{"formula": "trigonal KCaCrF6", "sg": "P321, #150", "xc": "PBE+U", "unit-cell volume [Å³]": 433.4, "number of formula units Z": 3}
{"formula": "SnO2", "sg": "P6422", "xc": "rigid-ion Morse (force field)", "unit cell volume (Z = 3) [Å³]": 216.3}
{"formula": "rhombohedral ScTiNb2C3N", "sg": "R3m, #160", "xc": "r2SCAN", "cell volume V (hexagonal axes) [Å³]": 528.5, "number of formula units Z": 6, "volume per atom [Å³]": 11.01}
{"formula": "orthorhombic FrCuPaSe3", "sg": "Cmcm, #63", "xc": "r²SCAN+rVV10", "unit cell volume [Å³]": 723.1, "number of formula units Z": 4}
{"formula": "tetragonal TaTeF2", "sg": "P4/mmm, #123", "xc": "PBEsol", "cell volume V [Å³]": 87.53, "number of formula units Z": 1}
{"formula": "tetragonal Cs2Cu2ZrS4", "sg": "P42/mcm, #132", "xc": "r2SCAN", "volume of the unit cell [Å³]": 470.2, "number of atoms in the cell": 18}
{"formula": "SiSn", "sg": "P-3m1", "xc": "rSCAN", "cell volume V (4 atoms) [Å³]": 107.5}
{"formula": "monoclinic HfScCu2Si2", "sg": "P21/m, #11", "xc": "PET-OMAD-S (machine-learned potential)", "unit cell volume (12 atoms) [Å³]": 180.0, "volume per atom [Å³]": 15.00}
{"formula": "LaNiRuAl2", "sg": "P4/nmm", "xc": "PBEsol", "unit cell volume (Z = 2) [Å³]": 179.3, "volume per atom [Å³]": 17.93}
{"formula": "monoclinic Ba(IO3)2·H2O", "sg": "C2/c, #15", "xc": "vdW-DF2", "unit cell volume [Å³]": 775.2, "number of atoms in the cell": 48}
{"formula": "orthorhombic CoPt2Ni", "sg": "Cmmm, #65", "xc": "EAM (force field)", "unit cell volume (Z = 4) [Å³]": 204.0, "volume per atom [Å³]": 12.75}
{"formula": "orthorhombic In2O3", "sg": "Pbcn, #60", "xc": "r2SCAN", "volume of the conventional unit cell (Z = 4) [Å³]": 248.3}
{"formula": "orthorhombic AgCu2Sn", "sg": "Pmm2, #25", "xc": "r2SCAN", "cell volume V (Z = 2) [Å³]": 125.9}
{"formula": "monoclinic MgZnSi2Sb2As2", "sg": "C2, #5", "xc": "ωB97X", "unit cell volume [Å³]": 407.9, "number of formula units Z": 2}
{"formula": "orthorhombic Pd13Be11Ga2", "sg": "Cmmm, #65", "xc": "PBEsol", "conventional cell volume [Å³]": 599.0, "number of atoms in the cell": 52}
{"formula": "monoclinic Ag2SiTe3", "sg": "Cc, #9", "xc": "r2SCAN", "unit cell volume (24 atoms) [Å³]": 729.4}
{"formula": "InAl3O6", "sg": "Cm", "xc": "r2SCAN", "unit cell volume [Å³]": 201.4, "number of atoms in the cell": 20}
{"formula": "orthorhombic MgB4", "sg": "Pnma, #62", "xc": "vdW-DF2", "cell volume (Z = 4) [Å³]": 181.0}
{"formula": "trigonal CsLiFe2I8", "sg": "P-3, #147", "xc": "r²SCAN+U+rVV10", "cell volume [Å³]": 464.5, "number of formula units Z": 1}
{"formula": "hexagonal Ru3Pd3Ge2Si", "sg": "P-6, #174", "xc": "PET-OMAD-S (machine-learned potential)", "unit cell volume [Å³]": 128.5, "number of atoms in the cell": 9, "volume per atom [Å³]": 14.27}
{"formula": "tetragonal Ca2MgNP", "sg": "P4/mmm, #123", "xc": "r2SCAN", "conventional cell volume [Å³]": 93.51, "number of atoms in the cell": 5}
{"formula": "monoclinic Cd4Zn2Se3Te3", "sg": "Cm, #8", "xc": "PBE", "cell volume (24 atoms) [Å³]": 737.1}
{"formula": "TaW8", "sg": "I4/mmm", "xc": "r²SCAN+rVV10", "unit cell volume [Å³]": 287.8, "number of formula units Z": 2, "volume per atom [Å³]": 15.99}
{"formula": "orthorhombic YInN2", "sg": "Pna21, #33", "xc": "r2SCAN", "cell volume [Å³]": 267.0, "number of formula units Z": 4, "volume per atom [Å³]": 16.69}
{"formula": "cubic MgCu", "sg": "Pm-3m, #221", "xc": "r2SCAN", "conventional cell volume (Z = 1) [Å³]": 30.46}
{"formula": "tetragonal Hf2Cu2GeSiBi2", "sg": "P-4m2, #115", "xc": "r2SCAN", "conventional cell volume [Å³]": 155.2, "number of formula units Z": 1}
{"formula": "Ag4AuSb", "sg": "Pm", "xc": "r2SCAN", "volume of the conventional unit cell (Z = 1) [Å³]": 113.9, "volume per atom [Å³]": 18.98}
{"formula": "rhombohedral Sr5ZrTi4O15", "sg": "R-3m, #166", "xc": "r²SCAN+rVV10", "volume of the unit cell (hexagonal axes) [Å³]": 921.0, "number of formula units Z": 3, "volume per atom [Å³]": 12.28}
{"formula": "CaAl2Si2-type BaMg2As2", "xc": "PBE", "unit cell volume [Å³]": 136.9, "number of formula units Z": 1}
{"formula": "LuB12", "sg": "Fm-3m", "xc": "r2SCAN", "unit cell volume (52 atoms) [Å³]": 412.4, "volume per atom [Å³]": 7.930}
{"formula": "cubic FeRu", "sg": "Fd-3m, #227", "xc": "LDA", "remark": "not the ground state; doubtful", "unit cell volume (Z = 16) [Å³]": 371.6}
{"formula": "monoclinic SnGeTe2", "sg": "Cm, #8", "xc": "PET-OMat-S (machine-learned potential)", "unit cell volume [Å³]": 246.6, "number of formula units Z": 2, "volume per atom [Å³]": 30.82}